Q: What does r2SCAN+U give for Bi2MnF8 (#12)?
A: The shortest Mn–F bond length is 2.18 angstrom and the shortest Bi–F bond length is 2.25 angstrom.

Task: estimate the DFT-r2SCAN result for Pu (P63/mmc).
Answer: perceptual lightness L* 84, redness (a*) 2, b* value 1 and colour coordinate C* (CIELAB) 2

Q: What does DFT (LDA) give for a sheet of InGaSe2 (two layers, turned 180°, Se over a hollow)?
A: The bilayer binding energy is 0.158 J/m^2.

Task: estimate the DFT-r2SCAN result for ordered W0.5Mo0.5Cr2 (#216).
Answer: average net Bader charge per W atom -0.15 e, average net Bader charge per Mo atom 0.17 e and average net Bader charge per Cr atom 0.00 e

Task: estimate the DFT-r2SCAN result for Ca4RhZn (#15).
Answer: atomic volume 29.2 A^3/atom

Q: What does DFT-r2SCAN give for the 189Os Mössbauer spectrum of Gd3Os4Ge13 (#223)?
A: The isomer shift δ at the Os site referred to the iridium-189 source is 0.34 mm/s.

Task: estimate the DFT-r2SCAN result for AuF4 (Fdd2).
Answer: heat of formation -0.99 eV per atom

Task: estimate the LDA (VWN) result for Sc5FePd4 (#123).
Answer: electronic density of states near the Fermi level (within about 0.2 eV) 0.566 states/eV per atom

Task: estimate the r2SCAN+rVV10 result for BaAs2 (#7).
Answer: B0 38 GPa

Task: estimate the r2SCAN+rVV10 shifted to the HSE06 gap result for YPTeSe3 (#2).
Answer: zero-frequency electronic refractive index 2.75, electronic part of the relative permittivity (εel) 7.58, optical constant n at 589 nm 3.10, static electronic birefringence 0.183, birefringence Δn at 589 nm 0.257 and direct-transition absorption onset at α = 1 × 10⁴ cm⁻¹ 2.11 eV

Q: What does DFT-r2SCAN give for AgPdO2 (#10)?
A: The electronic part of the relative permittivity (εel) is 12.3, the phonon contribution to the static permittivity is 5.63, the refraction index is 3.50, the linear birefringence is 0.486, the optical reflectivity at photon energies below Eg is 0.309 and the αe is 9.95 Å³ per formula unit.

Q: What does r2SCAN shifted to the HSE06 gap give for BaLaMgSbO6 (F-43m)?
A: The direct-transition absorption onset at α = 10 × 10⁴ cm⁻¹ is 5.40 eV, the absorption coefficient at 589 nm from direct transitions is 0.00 per μm and the ideal solar conversion efficiency of a 0.5 micron thick PV cell without phonon-assisted absorption is 0.0 %.

Q: What does DFT-r2SCAN give for Pr4O4(PO4)Cl (#31)?
A: The average electron effective mass is 1.90 m_0.

Task: estimate the RPBE result for the (010) surface of BaRhSn4 (#63).
Answer: CO adsorption energy using the revised PBE functional of Hammer, Hansen and Nørskov -0.18 eV, COOH adsorption energy using the revised PBE functional of Hammer, Hansen and Nørskov -0.09 eV and CO adsorption energy minus COOH adsorption energy using the RPBE functional -0.09 eV

Q: What does DFT-r2SCAN give for MgZr5Ru4 (#123)?
A: The calculated bandgap is 0.00 eV.

Q: What does TPSS give for Pt6InSb (#123) (remark: doubtful: it includes the strain energy of another functional's geometry)?
A: The heat of formation is -0.33 eV per atom.